r2SCAN meta-GGA gives Sc2GeSe (space group C2/m, no. 12) a unit-cell volume (Z = 2) of 167.2 Å³.
SevenNet-l3i5 (machine-learned potential) predicts that HfZrTi2Si8 (space group Pm, no. 6) has a unit-cell volume of 186.0 Å³, a number of atoms in the cell of 12 and a volume per atom of 15.50 Å³.